## Mg₈Pt₂Ni in C2/m
GGA-PBEsol results
unit cell volume (Z = 2): 396.0 Å³

## PbSnI₆ in R3
r²SCAN+D3(BJ) results
volume of the unit cell (hexagonal axes, Z = 3): 1015 Å³

## Pd₄Pt₃Sn in C2/m
r2SCAN meta-GGA results
unit-cell volume (16 atoms): 249.0 Å³

## Sc₅O₇ in C2/m
r2SCAN meta-GGA results
cell volume V: 294.7 Å³
number of atoms in the cell: 24
volume per atom: 12.28 Å³

## AuCu2VSe4 in P-42m
GGA-PBEsol results
unit cell volume (Z = 1): 180.5 Å³

## CdZn₂Te₃ in Cc
r2SCAN meta-GGA results
volume of the conventional unit cell: 735.1 Å³
number of atoms in the cell: 24

## BaNdRu₂O₆ in P4/mmm
GGA-PBE results
cell volume V: 127.5 Å³
number of formula units Z: 1

## Sn₆GeSi₃ in Cm
GGA-PBEsol results
unit cell volume (20 atoms): 569.1 Å³

## AgHg₂AlS₄ in I4̄2m
r2SCAN meta-GGA results
conventional cell volume: 376.2 Å³
number of formula units Z: 2
volume per atom: 23.51 Å³

## NaCa₂ in P3̄m1
r2SCAN meta-GGA results
unit cell volume: 127.0 Å³
number of formula units Z: 1

## Mg₂SnSiN₄ in P2₁
GGA-PBE results
cell volume V: 198.7 Å³
number of formula units Z: 2

## BaAg₂ZrO₄ in C2/m
MACE-MPA-0 (machine-learned potential) results
unit-cell volume (16 atoms): 302.7 Å³

## Zr₂PdIn in P4/mmm
DFT-LDA results
volume of the unit cell: 75.32 Å³
number of formula units Z: 1
volume per atom: 18.83 Å³

## RuCu₃ in I4/mmm
PET-MAD-S 1.6 (machine-learned potential) results
unit cell volume (Z = 2): 96.88 Å³

## AlCrSbO₆ in P4₂nm
r2SCAN meta-GGA results
unit cell volume (18 atoms): 178.9 Å³

## NaSrAs in P6̄2m
r2SCAN meta-GGA results
cell volume (9 atoms): 243.5 Å³